Computed values

compound; space group; functional; G-modulus [GPa]; Young's modulus E [GPa]
BaCaSn2; Cmcm; r2SCAN; 23; 57